{"formula": "mullite-type Bi₂Al₄O₉", "xc": "r2SCAN", "highest polar longitudinal frequency [cm-1]": 948}